## trigonal intermetallic Mn2Co3Al [P-3m1]
r2SCAN results
remark: the magnetic order is undecided
total spin moment: 8.03 μB/formula unit

## orthorhombic strontium iridium boride (SrIrB) [Cmce]
r2SCAN results
total spin moment: 0.00 μB/formula unit

## TaNiCo2Cu2 [Imm2]
r2SCAN+rVV10 results
remark: another spin order may be lower
total spin moment: 2.41 μB/formula unit

## tetragonal strontium nickel palladium arsenide (SrNiPdAs2) [I4/mmm]
r2SCAN+rVV10 results
total spin moment: 0.00 μB/formula unit